DFT results

With r²SCAN + SOC, we obtain for p-type carriers in AlZrSbO<sub>6</sub> [P4<sub>2</sub>nm, #102] a peak relaxation-time-normalized power factor at 300 K of 5.4 ×10¹⁰ W/(m K² s), a peak relaxation-time-normalized power factor at 600 K of 14 ×10¹⁰ W/(m K² s) and a peak relaxation-time-normalized power factor at 900 K of 24 ×10¹⁰ W/(m K² s).

With r²SCAN + SOC, we obtain for conduction electrons in swedenborgite (NaBe<sub>4</sub>SbO<sub>7</sub>) a peak relaxation-time-normalized power factor at 300 K of 6.8 ×10¹⁰ W/(m K² s), a peak relaxation-time-normalized power factor at 600 K of 20 ×10¹⁰ W/(m K² s) and a peak relaxation-time-normalized power factor at 900 K of 32 ×10¹⁰ W/(m K² s).

Calculations on p-type carriers in AgIn<sub>3</sub>As<sub>2</sub>S<sub>2</sub> [P-4m2, #115] with r²SCAN + SOC (remark: The undoped crystal's own electrons and holes change the coefficient by 10 μV/K or more up to 10¹⁸ per cm³ at 300 K, up to 10¹⁹ at 600 K and up to 10²⁰ at 900 K, and the second set's often at heavier doping and lower temperature too. Those values, of which some even have their sign reversed, hang on the gap, and on giving electrons and holes the same relaxation time. r2SCAN usually makes a gap too narrow) yield a peak relaxation-time-normalized power factor at 300 K of 9.3 ×10¹⁰ W/(m K² s), a peak relaxation-time-normalized power factor at 600 K of 24 ×10¹⁰ W/(m K² s) and a peak relaxation-time-normalized power factor at 900 K of 40 ×10¹⁰ W/(m K² s).

Calculations on conduction electrons in Cu<sub>2</sub>HgSiSe<sub>4</sub> [I-42m, #121] with HSE06 + SOC yield a highest power factor normalised by the relaxation time at 300 K with a Seebeck coefficient of magnitude no less than 100 microvolts per K of 1.3 ×10¹⁰ W/(m K² s) and a highest power factor normalised by the relaxation time at 600 K with a Seebeck coefficient of magnitude no less than 100 microvolts per K of 3.7 ×10¹⁰ W/(m K² s).

Calculations on electrons in AlN [Fm-3m] with r²SCAN + SOC yield a highest power factor normalised by the relaxation time at 600 K with a Seebeck coefficient of magnitude no less than 100 microvolts per K of 25 ×10¹⁰ W/(m K² s).

Calculations on electrons in Tl2Hg2PdCl8 [C2/m] with r²SCAN + SOC yield a peak relaxation-time-normalized power factor at 300 K of 14 ×10¹⁰ W/(m K² s), a peak relaxation-time-normalized power factor at 600 K of 18 ×10¹⁰ W/(m K² s) and a peak relaxation-time-normalized power factor at 900 K of 19 ×10¹⁰ W/(m K² s).

With r²SCAN + SOC, we obtain for conduction electrons in LiMo<sub>2</sub>O<sub>5</sub>(AsO<sub>4</sub>) [Pmmn, #59] a peak relaxation-time-normalized power factor at 300 K of 12 ×10¹⁰ W/(m K² s), a peak relaxation-time-normalized power factor at 600 K of 24 ×10¹⁰ W/(m K² s) and a peak relaxation-time-normalized power factor at 900 K of 32 ×10¹⁰ W/(m K² s).

Calculations on p-type carriers in BaZrN<sub>2</sub> [P4/nmm, #129] with r²SCAN + SOC yield a peak relaxation-time-normalized power factor at 300 K of 23 ×10¹⁰ W/(m K² s), a peak relaxation-time-normalized power factor at 600 K of 62 ×10¹⁰ W/(m K² s) and a peak relaxation-time-normalized power factor at 900 K of 96 ×10¹⁰ W/(m K² s).

Calculations on p-type carriers in Cu(NH<sub>3</sub>)<sub>2</sub>Br [C2/c, #15] with r²SCAN + SOC yield a peak relaxation-time-normalized power factor at 300 K of 13 ×10¹⁰ W/(m K² s), a peak relaxation-time-normalized power factor at 600 K of 26 ×10¹⁰ W/(m K² s) and a peak relaxation-time-normalized power factor at 900 K of 35 ×10¹⁰ W/(m K² s).

With HSE06 + SOC, we obtain for p-type carriers in IrSbS [Pca2<sub>1</sub>, #29] a peak relaxation-time-normalized power factor at 300 K of 26 ×10¹⁰ W/(m K² s), a peak relaxation-time-normalized power factor at 600 K of 49 ×10¹⁰ W/(m K² s) and a peak relaxation-time-normalized power factor at 900 K of 61 ×10¹⁰ W/(m K² s).

With HSE06 + SOC, we obtain for conduction electrons in SrAl<sub>2</sub>Ge<sub>2</sub> [P-3m1, #164] a peak relaxation-time-normalized power factor at 300 K of 13 ×10¹⁰ W/(m K² s), a peak relaxation-time-normalized power factor at 600 K of 40 ×10¹⁰ W/(m K² s) and a peak relaxation-time-normalized power factor at 900 K of 73 ×10¹⁰ W/(m K² s).

With r²SCAN + SOC, we obtain for conduction electrons in Sr(PF<sub>6</sub>)F [P-1, #2] a peak relaxation-time-normalized power factor at 300 K of 3.3 ×10¹⁰ W/(m K² s), a peak relaxation-time-normalized power factor at 600 K of 9.1 ×10¹⁰ W/(m K² s) and a peak relaxation-time-normalized power factor at 900 K of 16 ×10¹⁰ W/(m K² s).

Calculations on conduction electrons in Zr<sub>2</sub>RuPtSb<sub>2</sub> [I-42d, #122] with r²SCAN + SOC (remark: The undoped crystal's own electrons and holes change the coefficient by 10 μV/K or more up to 10¹⁸ per cm³ at 900 K, and the second set's often at heavier doping and lower temperature too. Those values hang on the gap, and on giving electrons and holes the same relaxation time. HSE06 gives these bands a gap of 1.59 eV) yield a highest power factor normalised by the relaxation time at 300 K with a Seebeck coefficient of magnitude no less than 100 microvolts per K of 9.0 ×10¹⁰ W/(m K² s).

Calculations on holes in Ga2GeO5 [Pnnm] with HSE06 + SOC (remark: The holes are so heavy that they may hop rather than move in bands, which the calculation assumes) yield a peak relaxation-time-normalized power factor at 300 K of 11 ×10¹⁰ W/(m K² s), a peak relaxation-time-normalized power factor at 600 K of 12 ×10¹⁰ W/(m K² s) and a peak relaxation-time-normalized power factor at 900 K of 14 ×10¹⁰ W/(m K² s).

Calculations on conduction electrons in BiCdO<sub>2</sub>Cl [P2<sub>1</sub>/m, #11] with r²SCAN + SOC yield a peak relaxation-time-normalized power factor at 300 K of 6.4 ×10¹⁰ W/(m K² s), a peak relaxation-time-normalized power factor at 600 K of 16 ×10¹⁰ W/(m K² s) and a peak relaxation-time-normalized power factor at 900 K of 27 ×10¹⁰ W/(m K² s).

Calculations on p-type carriers in carlfriesite (CaTe<sub>3</sub>O<sub>8</sub>) with r²SCAN + SOC yield a peak relaxation-time-normalized power factor at 300 K of 26 ×10¹⁰ W/(m K² s), a peak relaxation-time-normalized power factor at 600 K of 38 ×10¹⁰ W/(m K² s) and a peak relaxation-time-normalized power factor at 900 K of 43 ×10¹⁰ W/(m K² s).